Computed values

| crystal | space group | method | result |
|---|---|---|---|
| niobium dioxide bromide (NbO2Br) | P4/nmm | r²SCAN+rVV10 | minimum energy separation to the next conduction band for states near the CBM 0.32 eV; minimum VB1–VB2 splitting over states near the VBM 0.87 eV; avg. intralayer electron eff. mass 0.29 m₀ |
| ClCrRbS | P4/nmm | r²SCAN+rVV10 | minimum energy separation to the next conduction band for states near the CBM 0.00 eV; minimum VB1–VB2 splitting over states near the VBM 0.50 eV |
| GaGeP | P3m1 | r2SCAN | minimum energy separation to the next conduction band for states near the CBM 0.47 eV; minimum VB1–VB2 splitting over states near the VBM 0.00 eV; energy of the lowest opposite-spin conduction state above the conduction band minimum 0.00 eV; abs(Ev↑ − Ev↓) 0.00 eV; heavier-carrier mean m* 0.46 m₀ |